With HSE, we obtain for B2 nickel monoaluminide [Pm-3m] (+6.75% [001]/[110] shear strain) a lowest q = 0 optical phonon frequency ν_opt (minus sign if imaginary) of 248.1 1/cm.
Calculations on Pb₄SnTe₅ [R-3m] (-3% isotropic strain within the (0001) plane) with rev-vdW-DF2 yield a lowest q = 0 optical phonon frequency ν_opt (minus sign if imaginary) of -31.79 1/cm.
With PET-MAD-S 1.6 (machine-learned potential), we obtain for Si₄GeC₃ [P-43m] (-1.6% isotropic strain within the (001) plane) a lowest q = 0 optical phonon frequency ν_opt (minus sign if imaginary) of 230.6 1/cm.
Calculations on ThSi2-type yttrium disilicide (+3% uniaxial deformation along [100], cell otherwise fixed) with GGA-PBEsol yield a lowest q = 0 optical phonon frequency ν_opt (minus sign if imaginary) of 93.66 1/cm.